Calculated properties

r²SCAN+rVV10 gives monoclinic Al2KGeAs (P2/m) a G of 32 GPa and a Young's modulus (Y) of 78 GPa.